{"formula": "PdCo2Pt5Ni2", "sg": "P2/m", "xc": "SevenNet-0 (machine-learned potential)", "unit cell volume (10 atoms) [Å³]": 138.9}
{"formula": "Sc2SSeH2", "sg": "P-3m1", "xc": "DFT (r2SCAN)", "unit cell volume (6 atoms) [Å³]": 79.83}
{"formula": "Re6MnB3", "sg": "P63mc", "xc": "DFT (PBEsol)", "unit cell volume (Z = 2) [Å³]": 228.4}
{"formula": "Mg2SnS3", "sg": "P-3m1", "xc": "PET-OMAD-S (machine-learned potential)", "unit cell volume (Z = 1) [Å³]": 117.2}
{"formula": "BaSnH", "sg": "P21/m", "xc": "DFT (r2SCAN)", "unit cell volume (Z = 4) [Å³]": 327.1}
{"formula": "BaYAs", "sg": "I4/mmm", "xc": "PET-MAD-S 1.6 (machine-learned potential)", "unit cell volume (12 atoms) [Å³]": 375.7}
{"formula": "CuAu5Si", "sg": "P4/mmm", "xc": "DFT (r2SCAN)", "unit cell volume [Å³]": 117.8, "number of formula units Z": 1}
{"formula": "Sn4S7Se", "sg": "R3m", "xc": "PET-OMAD-S (machine-learned potential)", "unit cell volume (hexagonal axes, 36 atoms) [Å³]": 838.5, "volume per atom [Å³]": 23.29}
{"formula": "NaYCdO3", "sg": "C2/m", "xc": "r2SCAN+rVV10", "unit cell volume [Å³]": 317.3, "number of atoms in the cell": 24}
{"formula": "HgIn2Te4", "sg": "Fmm2", "xc": "DFT (PBEsol)", "unit cell volume [Å³]": 958.5, "number of atoms in the cell": 28, "volume per atom [Å³]": 34.23}
{"formula": "Sn3WO6", "sg": "P-1", "xc": "hybrid DFT (HSE06)", "unit cell volume (20 atoms) [Å³]": 326.2, "volume per atom [Å³]": 16.31}
{"formula": "KGdS2", "sg": "R-3m", "xc": "r2SCAN+rVV10", "unit cell volume (hexagonal axes, 12 atoms) [Å³]": 312.7, "volume per atom [Å³]": 26.06}
{"formula": "natisite-type Na2TiGeO5", "xc": "DFT (r2SCAN)", "unit cell volume [Å³]": 227.0, "number of formula units Z": 2}
{"formula": "AgInGa4S4Se4", "sg": "P-42m", "xc": "DFT-LDA", "unit cell volume [Å³]": 315.8, "number of formula units Z": 1}
{"formula": "rock salt barium oxide", "sg": "Fm-3m", "xc": "r2SCAN-L", "unit cell volume (Z = 4) [Å³]": 169.4, "volume per atom [Å³]": 21.17}
{"formula": "MgBi2O6", "sg": "P-31m", "xc": "vdW-DF-C09", "unit cell volume [Å³]": 119.2, "number of atoms in the cell": 9}
{"formula": "PbCl3", "sg": "Fm-3m", "xc": "DFT (PBEsol)", "unit cell volume (32 atoms) [Å³]": 1205}
{"formula": "LiZrIrGe", "sg": "F-43m", "xc": "DFT (r2SCAN)", "unit cell volume [Å³]": 244.1, "number of atoms in the cell": 16}
{"formula": "B3 beryllium telluride", "xc": "PET-OMat-S (machine-learned potential)", "unit cell volume [Å³]": 182.0, "number of formula units Z": 4}
{"formula": "Tl2MnI4", "sg": "Cmmm", "xc": "r2SCAN+U+rVV10", "unit cell volume [Å³]": 620.3, "number of atoms in the cell": 14}
{"formula": "cryolite-type sodium hexafluorochromate(III)", "xc": "r2SCAN+U", "unit cell volume [Å³]": 242.8, "number of atoms in the cell": 20}
{"formula": "ZrSb2O6F2", "sg": "P-3m1", "xc": "r2SCAN+D3(BJ)", "unit cell volume (Z = 1) [Å³]": 160.0}
{"formula": "CoPdZrSi2", "sg": "C2", "xc": "DFT (PBEsol)", "unit cell volume [Å³]": 429.6, "number of formula units Z": 6, "volume per atom [Å³]": 14.32}
{"formula": "Na3ScF6 (sodium hexafluoroscandate)", "sg": "Fm-3m", "xc": "DFT (PBEsol)", "unit cell volume [Å³]": 576.6, "number of formula units Z": 4}
{"formula": "CaGeSi", "sg": "R3m", "xc": "PET-OMAD-S (machine-learned potential)", "unit cell volume (hexagonal axes) [Å³]": 203.0, "number of formula units Z": 3}
{"formula": "MgSiN2", "sg": "R3m", "xc": "PET-OMAD-S+D3(BJ) (machine-learned potential)", "unit cell volume (hexagonal axes) [Å³]": 127.8, "number of atoms in the cell": 12, "volume per atom [Å³]": 10.65}
{"formula": "WReS2Te2", "sg": "P-6m2", "xc": "PBE+D3(BJ)", "unit cell volume [Å³]": 124.9, "number of formula units Z": 1}
{"formula": "Sn3Si", "sg": "Cm", "xc": "vdW-DF-C09", "unit cell volume (8 atoms) [Å³]": 252.5, "volume per atom [Å³]": 31.56}
{"formula": "Cu2HgSnSTe3", "sg": "Cm", "xc": "DFT (r2SCAN)", "unit cell volume (Z = 2) [Å³]": 445.7, "volume per atom [Å³]": 27.85}
{"formula": "RbBF4 (rubidium tetrafluoroborate)", "sg": "P-43m", "xc": "DFT (r2SCAN)", "unit cell volume [Å³]": 383.3, "number of atoms in the cell": 24}
{"formula": "Mn3Fe3Ni4", "sg": "P4/mmm", "xc": "PET-OMat-S (machine-learned potential)", "unit cell volume [Å³]": 111.5, "number of formula units Z": 1}
{"formula": "Ba4Sc2TaSnO12", "sg": "I4/mmm", "xc": "DFT (PBEsol)", "unit cell volume (Z = 2) [Å³]": 557.7}